Q: What does DFT-PBEsol give for ZrNi4Sb in F-43m (+2.4% biaxial strain in the (001) plane)?
A: The volume is 13.6 Å^3/atom.

Q: What does DFT-r2SCAN give for Sc4Ir2Zn in R-3m?
A: The L* is 72, the redness (a*) is 1, the CIELAB b* is 6 and the C* (CIELAB color) is 6.